Within DFT (PBEsol), LaCoGa5 (P4/mmm) is found to have a lowest optical phonon at the zone centre (negative if imaginary) of 62.47 cm⁻¹. Mn4RhAu3 (I4/mmm) was studied in DFT (PBEsol) (remark: not the ground state), where its lowest optical phonon at the zone centre (negative if imaginary) equals -37.62 cm⁻¹. Within DFT (PBEsol), Ga5P4Sb (Imm2) is found to have a lowest optical phonon at the zone centre (negative if imaginary) of 52.51 cm⁻¹, a mean lattice thermal conductivity at 300 K of 25.92 W/(m K) and a mean lattice thermal conductivity at 300 K with a single isotope of each element of 26.96 W/(m K). Within r²SCAN+rVV10, MnSiO3 (Pmma) (on the lattice of CuSiO3) is found to have a lowest optical phonon at the zone centre (negative if imaginary) of -59.33 cm⁻¹. Within rVV10, SnPbSi2S6 (P312) is found to have a lowest optical phonon at the zone centre (negative if imaginary) of 30.56 cm⁻¹. Within PET-OMat-S (machine-learned potential), Rb3NaI4 (Cmmm) is found to have a lowest optical phonon at the zone centre (negative if imaginary) of 24.83 cm⁻¹. Ce2CuO4 (I4/mmm) was studied in SevenNet-l3i5 (machine-learned potential), where its lowest optical phonon at the zone centre (negative if imaginary) equals 94.53 cm⁻¹. Cs2K2Cd2Te3Se (C2) was studied in DFT (r2SCAN), where its lowest optical phonon at the zone centre (negative if imaginary) equals -25.58 cm⁻¹. Mn5Ge (P-3m1) was studied in DFT (r2SCAN), where its lowest optical phonon at the zone centre (negative if imaginary) equals 78.03 cm⁻¹. A15 V3Sn (-0.5% uniaxial strain along [110]) was studied in DFT (PBEsol), where its lowest optical phonon at the zone centre (negative if imaginary) equals 87.97 cm⁻¹. CaInSiH (P3m1) was studied in DFT (r2SCAN), where its lowest optical phonon at the zone centre (negative if imaginary) equals 124.5 cm⁻¹. Ca2ZrSnN4 (P2/m) (at 2 GPa) was studied in DFT (PBEsol), where its lowest optical phonon at the zone centre (negative if imaginary) equals 98.06 cm⁻¹.